First-principles data

With r2SCAN, we obtain for SrHAsO₄ (space group P2/c) an energy above the ground-state hull of 19 meV per atom, an energy of cohesion of 4.63 eV per atom and a mass per unit volume of 4.32 g/cm³. Experimentally, SrHAsO4 (phase not stated) has a density of 4.035 g/cm³. With r2SCAN+rVV10, we obtain for the cesium gallium sulfide CsGaS₃ (space group P2₁/c) an energy above the ground-state hull of 13 meV per atom, an energy of cohesion of 3.62 eV per atom and a mass per unit volume of 3.51 g/cm³. With r2SCAN+U, we obtain for the silver zinc cobalt fluoride Ag₂ZnCoF₆ (space group P2₁/c) an energy above the ground-state hull of 0.0 meV per atom and a mass per unit volume of 6.04 g/cm³. Calculations on ordered WTe₀.₅S₁.₅ (space group P-6m2) with r2SCAN+rVV10 yield an energy above the ground-state hull of 74 meV per atom, an energy of cohesion of 5.40 eV per atom, a mass per unit volume of 8.28 g/cm³ and a SOC-corrected formation energy of -0.616 eV per atom. Calculations on the vanadium molybdenum oxide V₃MoO₆ (space group R3) with r2SCAN+U yield an energy above the ground-state hull of 14 meV per atom and a mass per unit volume of 5.40 g/cm³. Calculations on the sodium thallium neptunium sulfide NaTl₂NpS₄ (space group P2/m) with r2SCAN+rVV10 yield an energy above the ground-state hull of 75 meV per atom, an energy of cohesion of 3.99 eV per atom, a mass per unit volume of 6.53 g/cm³ and a SOC-corrected formation energy of -1.079 eV per atom. Calculations on ScPaVO6 (space group C2) with r2SCAN yield an energy above the ground-state hull of 76 meV per atom, an energy of cohesion of 6.97 eV per atom, a mass per unit volume of 6.39 g/cm³ and a SOC-corrected formation energy of -3.416 eV per atom. Calculations on the titanium fluoride TiF₄ (space group Pnma) with r2SCAN+rVV10 yield an energy above the ground-state hull of 9 meV per atom, an energy of cohesion of 5.34 eV per atom and a mass per unit volume of 3.07 g/cm³. In the lab, TiF4 (Pnma) shows a cohesive energy of 5.06 eV per atom (heats of formation) and a density of 2.79 g/cm³. With r2SCAN, we obtain for hexagonal WSi2 (space group P6222) an energy above the ground-state hull of 72 meV per atom, an energy of cohesion of 6.01 eV per atom, a mass per unit volume of 9.96 g/cm³ and a SOC-corrected formation energy of -0.212 eV per atom. Measurements on it find a density of 10.12 g/cm³ (CrSi2 type (C40), X-ray density). Measurements on WSi2 (I4/mmm) find a formation enthalpy of -22.4 kcal/mol, or -0.324 eV/atom (298 K). Calculations on the americium rhenium oxide Am₂ReO₅ (space group I4/m) with r2SCAN yield an energy above the ground-state hull of 0.0 meV per atom, an energy of cohesion of 6.03 eV per atom, a mass per unit volume of 11.21 g/cm³ and a SOC-corrected formation energy of -2.764 eV per atom. With r2SCAN, we obtain for PdAs₂O₆ (space group P-31m) an energy above the ground-state hull of 0.0 meV per atom and a mass per unit volume of 6.15 g/cm³. With r2SCAN, we obtain for the lead holmium copper selenide PbHoCuSe₃ (space group Pnma) (remark: 4f levels left out) an energy above the ground-state hull of 0.0 meV per atom, a mass per unit volume of 7.72 g/cm³ and a SOC-corrected formation energy of -1.152 eV per atom. As measured, PbHoCuSe3 (orthorhombic) has a density of 7.806 g/cm³ (X-ray). Calculations on Sr₃CeC₃O₁₃P (space group R3m) with r2SCAN+U yield an energy above the ground-state hull of 5 meV per atom and a mass per unit volume of 4.15 g/cm³. When it is measured, the density is 3.71 g/cm³ (daqingshanite-(Ce), trigonal, single crystal, calculated from measured cell, natural mineral, X-ray density). With r2SCAN, we obtain for Sr3MgGe2 (space group Ibam) an energy above the ground-state hull of 70 meV per atom, an energy of cohesion of 3.05 eV per atom and a mass per unit volume of 3.81 g/cm³. Calculations on the rubidium potassium thallium iodide RbK₂TlI₄ (space group P2/m) with r2SCAN+rVV10 yield an energy above the ground-state hull of 9 meV per atom, an energy of cohesion of 2.80 eV per atom, a mass per unit volume of 4.12 g/cm³ and a SOC-corrected formation energy of -1.413 eV per atom. With r2SCAN+rVV10, we obtain for K5CuO2S (space group P4/mmm) an energy above the ground-state hull of 4 meV per atom, an energy of cohesion of 3.18 eV per atom and a mass per unit volume of 2.30 g/cm³.